Computed values

crystal & symmetry & functional & partial DOS of Ti 3d states at E$_{F}$ per eV and Ti atom & partial DOS of Pd 4d states at E$_{F}$ per eV and Pd atom & partial DOS of Zn 3d states at E$_{F}$ per eV and Zn atom & partial DOS of Ga 4s states at E$_{F}$ per eV and Ga atom & partial DOS of Ga 4p states at E$_{F}$ per eV and Ga atom \\
\hline
GaZn$_{2}$Pd$_{4}$Ti & P4/mmm, No. 123 & r²SCAN & 1.39 & 0.22 & 0.007 & 0.071 & 0.36 \\